[LDA] dhcp Au: volume of the unit cell = 66.35 Å³, number of atoms in the cell = 4
[SevenNet-0 (machine-learned potential)] In3Al2P4Sb in Imm2, No. 44: volume of the unit cell (20 atoms) = 515.8 Å³, volume per atom = 25.79 Å³